Computed values

[r2SCAN+rVV10] rhombohedral Yb₂SbI (space group R3̄m, #166): unit cell volume (hexagonal axes) = 380.5 Å³, number of atoms in the cell = 12
[MACE-MPA-0 (machine-learned potential)] tetragonal ScAl₄As₅ (space group I4̄, #82): unit cell volume = 488.0 Å³, number of atoms in the cell = 20
[revTPSS] Heusler Rh₂MnGe: unit cell volume = 214.7 Å³, number of atoms in the cell = 16
[MACE-MPA-0 (machine-learned potential)] Sc2RuN2O2 (space group P-6m2): unit cell volume (Z = 1) = 83.24 Å³, volume per atom = 11.89 Å³
[rev-vdW-DF2] (NO2)H3F4 (space group P1): unit cell volume = 112.8 Å³, number of formula units Z = 1
[r2SCANh] triclinic Zn₈Ge₄Si₄P₁₅N (space group P1, #1): unit cell volume (32 atoms) = 598.7 Å³
[DFT (r2SCAN)] B2 ScAl (space group Pm3̄m, #221): unit cell volume = 38.26 Å³, number of atoms in the cell = 2
[HISS] tetragonal ZnGa₂Se₄ (space group P4̄2m, #111): unit cell volume = 166.3 Å³, number of atoms in the cell = 7, volume per atom = 23.76 Å³